First-principles data

MgCdTe2 (Cm)
functional: r2SCAN+rVV10
compression modulus: 40 GPa

Al10AsIn2P7Sb4 (Cm)
functional: SevenNet-0 (machine-learned potential)
compression modulus: 62 GPa